Computed values

Crystal; Space group; System; Theory; Remark; Result
In5O5(OH)Cl4; Cmc21; (010) surface; r2SCAN+rVV10; -; "surface ionisation energy I at the semilocal level 8.02 eV; CBM depth below vacuum (semi-local functional) 5.52 eV"
Li₄AmSb₂; R3̄m; -; DFT (r2SCAN); -; band center ε_5p − EF of occupied Sb states -2.51 eV
Heusler YPd2Pb; Fm-3m; -; DFT (r2SCAN); -; "6p-projected electron count per Pb site in the occupied bands 2.9; band center ε_6p − EF of occupied Pb states -2.94 eV"
LiSbP₂O₇; P2₁; -; DFT (r2SCAN); -; "distance to the convex hull 37 meV atom⁻¹; cohesive energy (E_coh) 4.98 eV per atom; mass per unit volume 3.22 g/cm3; SOC-corrected formation energy -2.180 eV per atom"
RbBaScSi3O9; P21/c; self-trapped hole; DFT (r2SCAN); -; "E_trap 1.05 eV; energy level above the valence band maximum 2.46 eV; lattice distortion energy 1.41 eV; migration barrier 0.53 eV"
Ti₄Ta₄SiGe₃; Amm2; under biaxial strain of +2.4% in the (100) plane, other dimensions fixed; DFT (r2SCAN); -; "near-Fermi-level density of states (DOS, window half-width ≈ 0.4 eV) 0.587 states/eV per atom; strain energy per atom 23.70 meV atom⁻¹; mean in-plane stress (negative in compression) 8.829 GPa"
Bi₃SbSe₆; P2₁/m; -; r2SCAN with spin–orbit coupling; The undoped crystal's own electrons and holes change the coefficient by 10 μV/K or more up to 10¹⁸ per cm³ at 600 K and up to 10¹⁹ at 900 K, and the second set's often at heavier doping and lower temperature too. Those values, of which some even have their sign reversed, hang on the gap, and on giving electrons and holes the same relaxation time. r2SCAN usually makes a gap too narrow. HSE06 gives these bands a gap of 0.86 eV; "undoped electrical conductivity over relaxation time at 600 K 0.015 ×10¹⁸ per Ω m s; undoped electrical conductivity over relaxation time at 900 K 0.19 ×10¹⁸ per Ω m s"
56SiO₂-36GeO₂-8CaO glass (mol%); -; -; r2SCAN+rVV10; "a learned potential made the glass; this method failed its lab check; its conductivities tend to be low"; "κAF(100 K) 0.420 W/(m K); κAF(150 K) 0.546 W/(m K); κAF(200 K) 0.624 W/(m K); κAF(250 K) 0.678 W/(m K); κAF(400 K) 0.773 W/(m K); κAF(500 K) 0.807 W/(m K)"